DFT results

r2SCAN+U gives Li₂SrPuCl₈ [P1̄, #2] a unit cell volume (Z = 1) of 329.9 Å³ and a volume per atom of 27.49 Å³.
PBE predicts that Hf₅B₂O₁₃ [C2, #5] has a unit cell volume (40 atoms) of 549.6 Å³.
r2SCAN+U predicts that BaTiO₃ [Cmc2₁, #36] has a unit cell volume (Z = 4) of 378.0 Å³.
r2SCAN predicts that Co₆NiRh [P6̄m2, #187] has a unit cell volume of 89.20 Å³, a number of atoms in the cell of 8 and a volume per atom of 11.15 Å³.
r2SCAN+rVV10 gives SnV₂Br₆ [P321, #150] a unit cell volume (18 atoms) of 526.0 Å³.
HSEsol gives Cu₂TeS₃ [Cc, #9] a unit cell volume of 469.4 Å³, a number of formula units Z of 4 and a volume per atom of 19.56 Å³.
PBE gives RhCo₂Ni [Pmm2, #25] a unit cell volume (Z = 1) of 47.76 Å³.
LAK predicts that HfPd₂Zn [P6₃/mmc, #194] has a unit cell volume (8 atoms) of 140.5 Å³.
PBEsol gives defect chalcopyrite HgAl₂Te₄ a unit cell volume of 443.5 Å³ and a number of formula units Z of 2.
PBE+U gives Na₁₁Li₃Mn₂O₉ [P3, #143] a unit cell volume (Z = 1) of 347.5 Å³.
r2SCAN gives NpAl₄ [Imma, #74] (remark: not the ground state) a unit cell volume (Z = 4) of 378.7 Å³ and a volume per atom of 18.93 Å³.
optB88-vdW gives Ni₇Zn [Fm3̄m, #225] a unit cell volume (Z = 4) of 354.2 Å³ and a volume per atom of 11.07 Å³.
r2SCAN+U gives CrMoF6 [R-3] a unit cell volume (hexagonal axes) of 308.6 Å³ and a number of atoms in the cell of 24.
HSE06 gives Zn₂SiSe₄ [I4̄2d, #122] a unit cell volume of 659.2 Å³ and a number of formula units Z of 4.
rev-vdW-DF2 gives PdAu [R-3m] a unit cell volume (hexagonal axes) of 97.83 Å³ and a number of atoms in the cell of 6.
r2SCAN gives SrCoGa [P4/nmm, #129] a unit cell volume of 139.0 Å³ and a number of formula units Z of 2.
PBEsol predicts that CoNiSi2 [P21/m] has a unit cell volume (Z = 2) of 92.80 Å³ and a volume per atom of 11.60 Å³.
PBEsol gives NbIn [P21/m] a unit cell volume (4 atoms) of 76.47 Å³.
PBEsol gives MnAs [P6₃/mmc, #194] a unit cell volume of 59.21 Å³ and a number of formula units Z of 2.
r2SCAN+rVV10 predicts that Y₂Ru₃Ge₅ [Ibam, #72] has a unit cell volume of 694.8 Å³, a number of atoms in the cell of 40 and a volume per atom of 17.37 Å³.
PBEsol gives InScSe₂ [C2/m, #12] (remark: doubtful: it relaxed to a cell whose proportions differ from the given one's by over 8%) a unit cell volume (8 atoms) of 197.1 Å³ and a volume per atom of 24.64 Å³.
PET-OMat-S (machine-learned potential) gives TiCrC₂ [R3̄m, #166] a unit cell volume (hexagonal axes) of 111.5 Å³ and a number of atoms in the cell of 12.
r2SCAN gives Sr₂AlRhO₆ [Fm3̄m, #225] a unit cell volume (40 atoms) of 454.0 Å³.
MACE-MPA-0 (machine-learned potential) predicts that ordered InP₀.₅As₀.₅ [F4̄3m, #216] has a unit cell volume of 1798 Å³ and a number of atoms in the cell of 64.
vdW-DF2 gives MgZn3C4N8 [R-3m] a unit cell volume (hexagonal axes, 48 atoms) of 553.0 Å³ and a volume per atom of 11.52 Å³.
r2SCAN predicts that Cu₂HgSnTe₃Se [Cm, #8] has a unit cell volume of 461.1 Å³ and a number of formula units Z of 2.
BLYP gives LaOF [F4̄3m, #216] a unit cell volume of 198.5 Å³, a number of formula units Z of 4 and a volume per atom of 16.54 Å³.
PET-OMAD-S (machine-learned potential) predicts that GaAlN2 [R-3m] has a unit cell volume (hexagonal axes) of 106.2 Å³, a number of formula units Z of 3 and a volume per atom of 8.853 Å³.
r2SCAN+U+rVV10 gives Hg₃MnO₂F₆ [R3̄m, #166] a unit cell volume (hexagonal axes) of 498.2 Å³, a number of atoms in the cell of 36 and a volume per atom of 13.84 Å³.
r2SCAN+D4 predicts that AgSbSe₂ [Pnma, #62] has a unit cell volume (16 atoms) of 425.8 Å³.
r2SCAN predicts that Ti₃Mo₄PtB₈ [Pmmm, #47] has a unit cell volume (Z = 1) of 164.0 Å³.
r2SCAN predicts that cotunnite-type MgH₂ has a unit cell volume of 96.90 Å³ and a number of atoms in the cell of 12.